Q: What does DFT-PBEsol give for Ti3CN2 (C2/c)?
A: The cell volume V is 227.6 Å³ and the number of formula units Z is 4.

Q: What does DFT (r2SCAN) give for Rh6Al6Si2Ge (R-3)?
A: The cell volume V (hexagonal axes, 45 atoms) is 673.2 Å³.

Q: What does DFT (r2SCAN) give for RhIr2 (P-3m1)?
A: The cell volume V is 42.12 Å³ and the number of atoms in the cell is 3.

Task: estimate the DFT-PBE result for Hf2ZrNbO8 (P2).
Answer: cell volume V 168.8 Å³ and number of atoms in the cell 12

Task: estimate the DFT (r2SCAN) result for NaGdOs3Si3 (P4/nmm).
Answer: cell volume V (16 atoms) 285.1 Å³

Q: What does hybrid DFT (HSE06) give for In2O3 (diindium trioxide) (C2/m)?
A: The cell volume V (30 atoms) is 365.2 Å³ and the volume per atom is 12.17 Å³.

Task: estimate the DFT (r2SCAN) result for Ti7SnNb4O26 (P2/m).
Answer: cell volume V (Z = 2) 978.1 Å³

Q: What does DFT-PBE give for CdScInO4 (R3m)?
A: The cell volume V (hexagonal axes, Z = 3) is 297.1 Å³.

Task: estimate the DFT-PBEsol result for Pb2ScNbO6 (PSN) (P4/mmm).
Answer: cell volume V (Z = 1) 132.9 Å³ and volume per atom 13.29 Å³

Task: estimate the DFT (r2SCAN) result for ThIr2Al (R-3m).
Answer: cell volume V (hexagonal axes, Z = 9) 649.8 Å³

Task: estimate the DFT (LDA) result for PdCu2 (C2/m).
Answer: cell volume V 144.4 Å³, number of atoms in the cell 12 and volume per atom 12.03 Å³

Q: What does DFT-PBE give for HoCo12B6 (R-3m)?
A: The cell volume V (hexagonal axes) is 562.6 Å³ and the number of formula units Z is 3.

Q: What does DFT-PBEsol give for InAlBi2 (R3m)?
A: The cell volume V (hexagonal axes) is 838.1 Å³ and the number of formula units Z is 6.

Q: What does r2SCAN+rVV10 give for Cs2Zr2O5 (C2/m)?
A: The cell volume V is 365.6 Å³ and the number of formula units Z is 2.

Task: estimate the r2SCAN+D3 result for Rb3Ta2AsS11 (Cc).
Answer: cell volume V (68 atoms) 1759 Å³ and volume per atom 25.87 Å³

Task: estimate the DFT-PBEsol result for Fe4Pt5Ni (P4/mmm).
Answer: cell volume V (10 atoms) 132.9 Å³

Q: What does TPSS give for YScGaN3 (P3m1)?
A: The cell volume V is 71.37 Å³ and the number of formula units Z is 1.

Q: What does DFT (r2SCAN) give for GdRu3C (Pm-3m)?
A: The cell volume V (5 atoms) is 71.50 Å³.

Task: estimate the DFT (r2SCAN) result for AgZn2AlTe4 (I-42m).
Answer: cell volume V 474.1 Å³ and number of atoms in the cell 16

Q: What does hybrid DFT (HSE06) give for AgBGeO4 (I-4)?
A: The cell volume V (Z = 2) is 167.9 Å³.

Q: What does PET-OMat-S (machine-learned potential) give for Ba2ZrSnO6 (I4/m)?
A: The cell volume V (Z = 2) is 298.3 Å³.

Task: estimate the rev-vdW-DF2 result for GeBi3SbTe7 (P3m1).
Answer: cell volume V (Z = 1) 395.9 Å³

Task: estimate the r2SCAN+U result for BiCuO2 (Pbca).
Answer: cell volume V (32 atoms) 491.8 Å³

Task: estimate the DFT-PBEsol result for Ag2ZnTiO4 (P-3m1).
Answer: cell volume V (Z = 1) 97.81 Å³